According to r2SCAN+rVV10, amorphous Al2O3-HfO2 (37.9 mol% Al2O3, balance HfO2) (remark: a learned potential made the glass; this method failed its lab check; its conductivities tend to be low) has an Allen–Feldman κ at 100 K of 0.376 W/(m·K), an Allen–Feldman κ at 150 K of 0.565 W/(m·K), an Allen–Feldman κ at 200 K of 0.717 W/(m·K), an Allen–Feldman κ at 250 K of 0.832 W/(m·K), an Allen–Feldman κ at 400 K of 1.03 W/(m·K) and an Allen–Feldman κ at 500 K of 1.09 W/(m·K).

According to r2SCAN, rhombohedral MgAg4As2 [R-3m] (remark: metallic, and in good metals electrons carry most of the heat) has a ratio of bulk modulus to shear modulus of 12.8, a longitudinal speed of sound of 3.30 km/s, a vt of 0.88 km/s, an average speed of sound of 1.00 km/s, a ΘD of 113 K and a theoretical minimum κL of 0.40 W/(m·K).

At the r2SCAN+rVV10 level, amorphous Ge32S5Se63 (remark: a learned potential made the glass) shows a harmonic phonon specific heat at 100 K of 0.217 J/g·K, a harmonic phonon specific heat at 150 K of 0.265 J/g·K, a harmonic phonon specific heat at 200 K of 0.291 J/g·K, a harmonic phonon specific heat at 250 K of 0.305 J/g·K, a harmonic phonon specific heat at 300 K of 0.313 J/g·K and a harmonic phonon specific heat at 400 K of 0.322 J/g·K.

At the HSE06 + spin-orbit coupling level, conduction electrons in antiperovskite K3AuO shows a S at carrier concentration 1e+18 cm⁻³ and T = 900 K of -628 μV K⁻¹, a S at carrier concentration 1e+19 cm⁻³ and T = 900 K of -433 μV K⁻¹, a S at carrier concentration 1e+20 cm⁻³ and T = 900 K of -241 μV K⁻¹ and a S at carrier concentration 1e+21 cm⁻³ and T = 900 K of -89 μV K⁻¹.

According to r2SCAN+rVV10, monoclinic K2HfSnS4 [P2/m] has a distance between the nearest hafnium and sulfur atoms of 2.54 Å, a distance between the nearest tin and sulfur atoms of 2.82 Å and a distance between the nearest potassium and sulfur atoms of 3.05 Å.

According to r2SCAN, tetragonal MgFeGe [P4/nmm] has a width of the hyperbolic frequency range of 0.00 eV and an interband ε2 averaged over 800–2500 nm of 22.

At the r2SCAN level, monoclinic Sr2Ti3O8 [C2/m] shows a r2SCAN Eg w/o SOC of 3.25 eV.

At the r2SCAN+U level, a neutral F vacancy in BaFeF4 [Cmc21] (site 4a at 0 0.32 0.76, F-rich) shows a change in total magnetic moment of 1 μB.

According to SevenNet-l3i5 (machine-learned potential), orthorhombic V11Mo [Immm] has a K0 of 184 GPa.

According to r2SCAN, monoclinic La3Mg7Zn4 [C2/m] has a N(EF) of 0.69 per eV per atom.

According to HSE06, LiBaNdS3 [Pnma] (remark: 4f levels left out) has a calculated direct gap Eg^dir of 2.70 eV.

According to LDA, Ca3NF3 [Pm-3m] has a calculated VBM–CBM gap of 2.06 eV.

At the r2SCAN+rVV10 level, trigonal WZrS2Se2 [P3m1] (+0.8% biaxial strain in the (0001) plane) shows a strain component in the direction normal to (0001) of -0.318 %.

According to r2SCAN, Hf2Pt2AlBi [I-42d] has a m*_DOS (electrons) of 0.70 mₑ, an electron effective density of states (Nc) at 300 K of 1.5e+19 per cm³, an energy distance from the lowest conduction band to the next of 0.47 eV, a hole effective mass of 0.98 mₑ, a density of states effective mass of holes of 3.3 mₑ and a NV (300 K) of 1.5e+20 per cm³.

According to r2SCAN, rhombohedral ordered Hf0.25Zr0.75V2 [R3m] has a nearest-neighbour V–V distance of 2.59 Å, a distance between the nearest hafnium and vanadium atoms of 3.05 Å and a distance between the nearest zirconium and vanadium atoms of 3.05 Å.

At the r2SCAN+rVV10 with HSE06 band edges level, a F_{Te} center in tetragonal Cu6NbVTe8 [P-42m] (site 4n at 0.25 0.25 0.37) shows a full width at half maximum of the emission band at 300 K for electron capture at charge +1 of 0.17 eV.